Simulation summary

Crystal & Space group & Functional & Atomic volume [Å3/atom] \\
\hline
ZnPd5As & P4/mmm & AM05 & 15.1 \\